First-principles data

SrCaSeS (space group R3m) by r2SCAN and r2SCAN+rVV10 => largest electro-optic tensor element rij 0.18 pm/V, maximum n³r 1.86 pm/V, largest n³r divided by the dielectric constant along the field 0.18 pm/V
EuFe2P2 (space group I4/mmm) by r2SCAN => centre of gravity of the occupied P 3p states with respect to the Fermi energy -4.11 eV
WSb2S (space group C2/m), (010) surface, 4.8 Å film by LDA => surface EA 4.0 eV
intermetallic NbCo6Al5 (space group Cmmm) by r2SCAN => Nb-site Vzz 0.84 ×10²¹ V/m², EFG asymmetry (Nb) 0.57, magnitude of the Nb quadrupole coupling constant 6.47 MHz, frequency of the uppermost Nb NQR line 1.05 MHz
hafnium tantalum antimonide HfTa2Sb (space group Cmcm) by r2SCAN => DOS(EF) (with SOC) 0.48 per eV per atom
CoFe3(PO4)4 (space group Pm) by r2SCAN+U => theoretical E_gap 1.5 eV
β-LuBO3 by r2SCAN => ΔE_hull 13 meV atom⁻¹, cohesive energy Ec 7.13 eV atom⁻¹, calculated density 6.89 g/cm^3 [expt.: LuBO3 (phase not stated): density 6.9 g/cm³]
KLi2SbS4 (space group I-42m) by PBEsol => hole effective mass mh* harmonically averaged over directions 2.080 mₑ, isotropic shear modulus μ (Hill approximation) 14.31 GPa, polycrystalline Young's modulus (Hill) 36.48 GPa, elastic stiffness c11 54.94 GPa, elastic stiffness c12 25.02 GPa
lanthanum yttrium oxide LaY7O12 (space group C2/c) by G0W0@r2SCAN => theoretical G₀W₀ gap 6.07 eV
calcium indium oxide Ca2In2O5 (space group Ima2), electron transport by HSE06 + spin-orbit coupling => absolute Seebeck coefficient S(T = 300 K) at doping level N = 1e+18 cm⁻³ -361 μV/K, absolute Seebeck coefficient S(T = 300 K) at doping level N = 1e+19 cm⁻³ -175 μV/K, absolute Seebeck coefficient S(T = 300 K) at doping level N = 1e+20 cm⁻³ -51 μV/K
SrEuF4 (space group P4/mmm) by r2SCAN => ΔE_hull 1 meV atom⁻¹, cohesive energy Ec 5.41 eV atom⁻¹, calculated density 5.37 g/cm^3
hafnium palladium antimonide HfPd7Sb2 (space group I4/mmm) by r2SCAN => ε2^inter(0.5 eV) 32, ε2^inter(0.75 eV) 38, ε2^inter(1 eV) 48, ε2^inter(1.25 eV) 27, ε2^inter(1.5 eV) 22, ε2^inter(2 eV) 31